DFT results

Calculations on La5Pd2Pt5 (C2/m) with DFT (r2SCAN) yield an interband ε2 (3 eV) of 14 and an interband ε2 (5 eV) of 8.7. With DFT (r2SCAN), we obtain for BaAu2Ga5 (C2/m) an interband ε2 (0.5 eV) of 62, an interband ε2 (0.75 eV) of 59, an interband ε2 (1 eV) of 49, an interband ε2 (1.25 eV) of 39, an interband ε2 (1.5 eV) of 33 and an interband ε2 (2 eV) of 28. With DFT (r2SCAN), we obtain for rhombohedral barium calcium zinc silicide (BaCa<sub>2</sub>Zn<sub>2</sub>Si<sub>2</sub>) (R-3m, #166) an interband ε2 (3 eV) of 12 and an interband ε2 (5 eV) of 5.5. With DFT (r2SCAN), we obtain for monoclinic intermetallic Mg<sub>2</sub>NiZn<sub>2</sub> (C2/c, #15) an interband ε2 (0.5 eV) of 111, an interband ε2 (0.75 eV) of 69, an interband ε2 (1 eV) of 42, an interband ε2 (1.25 eV) of 30, an interband ε2 (1.5 eV) of 25 and an interband ε2 (2 eV) of 22.